Calculated properties

Within rVV10, BiPTe2I2 (Pm) is found to have a mean atomic volume of 36 A^3/atom.

Within r2SCAN, a dilute Al solute in B20 CoSi (P213) (remark: it replaces Si; with a chemical potential of -0.96 eV for the replaced atom) is found to have an enthalpy of solution from the pure element of -0.91 eV.

Within PBEsol, V₃Ge₂Sn (P3m1) (remark: doubtful) is found to have a mean atomic volume of 19 A^3/atom.

The (101) surface of Ga4SnSb2Se (I-42m) (ending in Sb over Ga and Sn, from the bulk band edges) was studied in HSE06, where its CBM depth below vacuum equals 4.1 eV.